Simulation summary

| Crystal | Space group | Theory | Electronic heat capacity coefficient γ [mJ/(mol K²)] |
|---|---|---|---|
| Co3CuSe4S4 | C2/m, monoclinic | PBEsol+DMFT | 10.39 |